Simulation summary

formula  symmetry  system  theory  result
WBaF6  C2/m  -  r2SCAN+U  theoretical band gap 2.33 eV
Au2Cs3I  P4/mmm  neutral V(Cs) defect (next to 4 Au, 6 Cs and 4 I), 24 atoms/cell  hybrid DFT (HSE06)  theoretical gap between filled and empty levels 0.000 eV